DFT results

MgSe4Zn3 (I-42m, no. 121) by r²SCAN => calculated min. direct gap 2.237 eV
AuSe2 (P-3m1, no. 164) by r²SCAN+rVV10 => atomic volume 20.6 Å3/atom
AlCd2KS4 (I-42m, no. 121) by r²SCAN+rVV10 => ΔHf -1.10 eV per atom
IrSn2 (Fm-3m), (111) surface, 14.7 Å film by GGA-PBEsol => density of electronic states g(E) within roughly 0.2 eV on either side of the Fermi level 0.585 states/eV per atom
CuMgSb2Sr (P3m1, no. 156) by PET-OMAD-S (machine-learned potential) => atomic volume 26.7 Å3/atom
B2 BrCs by GGA-PBEsol => νH 0.250, speed of sound (longitudinal, polycrystalline) 2.487 km s⁻¹, transverse acoustic velocity vT in polycrystalline form 1.435 km s⁻¹, Debye temperature (elastic) 140.7 K [experiment: Poisson's ratio = 0.262 (CsCl type, single crystal, 298 K, Hill average of single-crystal constants, ultrasonic pulse), longitudinal speed of sound = 2.464 km/s (CsCl structure, polycrystal, derived from elastic constants and density, VRH average), transverse speed of sound = 1.413 km/s (CsCl type, single crystal, 286 K, Hill average of single-crystal constants, ultrasonic pulse), Debye temperature = 148 K]
BrH2Y (P21/m, no. 11) by r²SCAN+rVV10 => density 4.54 g/cm³, E_compound − E_competing phases 85 meV per atom, cohesive energy Ec 3.80 eV per atom
Hf2N2S (P-3m1, no. 164) by GLLB-SC => calculated Eg 2.03 eV
matlockite-type ClLaO by optB86b-vdW => ΔHf -3.41 eV per atom [experiment: formation enthalpy = -1011 kJ/mol]
InAlP2 (P3m1), -1.5% biaxial strain in the (0001) plane by GGA-PBEsol => cell length a 3.937 Å, c 6.635 Å, density 3.799 g/cm³, mean NN distance 2.397 Å, min. Al–1NN distance 2.358 Å, d_max from Al to its first coordination shell 2.392 Å
CrMnNaO4 (P21/m, no. 11) by r²SCAN+rVV10 => highest magnetic moment on any atom 2.54 μ_B, net magnetization 0.00 T, lowest energy among non-FM spin configurations, referenced to FM -26 meV per magnetic atom
silver subfluoride (Ag2F) (P-3m1, no. 164) by GGA-PBE => density of electronic states g(E) within roughly 0.2 eV on either side of the Fermi level 0.120 states/eV per atom
C40 NbSi2 (P6222), (0001) surface, 10.9 Å film by GGA-PBEsol => mean NN distance 2.574 Å, distance between the top and bottom atomic planes of the slab 8.837 Å, shortest interatomic contact 2.545 Å
Ag2CdY (Fm-3m, no. 225) by GGA-PBEsol (remark: without LO-TO splitting) => highest-frequency Γ mode without LO–TO splitting 167 cm-1
GeSi4Sn (I-4m2, no. 119), +4.5% biaxial strain in the (001) plane, other dimensions held by GFN1-xTB (tight binding) => strain energy Es 44.00 meV per atom, average in-plane stress (tensile positive) 5.685 GPa
AlN2Sc (P-4m2, no. 115), -0.8% biaxial strain in the (001) plane by PBE0 => calculated Eg 4.17 eV
Li7Sn (Im-3m, no. 229) by GGA-PBE => density 1.86 g/cm³, cohesive energy Ec 1.96 eV per atom, total density of states (TDOS) at EF 0.62 per eV per atom
IIrLaY (P-3m1, no. 164) by phonons alone in PBEsol, at 300 K => electronic mean free path ℓ at room temperature 12.0 nm
NiCuAl2Si2 (P-4m2) by r²SCAN => magnetic moment 0.00 μB/atom
rock-salt PbSe (Fm-3m), +1.5% biaxial strain in the (001) plane by GGA-PBEsol (remark: without LO-TO splitting) => highest-frequency Γ mode without LO–TO splitting 54 cm-1 [experiment: unstrained PbSe (Fm-3m): zone-centre TO phonon = 44 cm⁻¹ (300 K)]
In5PdPr (P4/mmm, no. 123) by a learned potential, quasi-harmonic to first order, on a structure that the potential relaxed and DFT didn't => average linear thermal expansion coefficient at room temperature (machine-learning potential) 15.4 ppm/°C, mean linear thermal expansion coefficient from 300 to 1000 K predicted by a machine-learning potential 15.7 ppm/°C, average Grüneisen parameter at room temperature from a machine-learning potential 1.94, constant-volume temperature derivative of pressure at room temperature from a machine-learned force field 3.36 MPa/K, axial thermal expansivity along a at room temperature using a machine-learned force field 14.4 ppm/°C, b-axis CTE at room temperature (ML potential) 14.4 ppm/°C
Hf3Ta3Pt7Sn7 (R3) by GGA-PBE => atomic volume 22.1 Å3/atom
GaIn2Mn3Y3 (P-62m, no. 189) by r²SCAN => density 5.97 g/cm³, E_compound − E_competing phases 25 meV per atom, cohesive energy Ec 3.72 eV per atom, total density of states (TDOS) at EF 0.42 per eV per atom
BeN2Si (Cc, no. 9) by r²SCAN => density 2.90 g/cm³, cohesive energy Ec 5.76 eV per atom [experiment: BeN2Si (wurtzite, P63mc): density = 3.24 g/cm³ (calculated from lattice parameters, X-ray)]